DFT results

Within DFT-HSE06, La2Zn17 (No. 166) is found to have a density of states within about 0.4 eV of the Fermi level of 0.212 states/eV per atom. Within DFT-HSE06, the neutral Sn vacancy in TaNbSn4 (No. 140) (simulation box of 24 atoms) is found to have a density of states within about 0.4 eV of the Fermi level of 0.438 states/eV per atom. Within r2SCAN+SOC, the neutral Mg vacancy in Mg2Pt9Sb (No. 123) (simulation box of 24 atoms) is found to have a density of states within about 0.4 eV of the Fermi level of 0.674 states/eV per atom. A neutral Ge vacancy (next to 3 Si and 1 Sn) in SnSi2Ge3 (P21) (24-atom cell) was studied in DFT (LDA), where its density of states within about 0.4 eV of the Fermi level equals 0.214 states/eV per atom.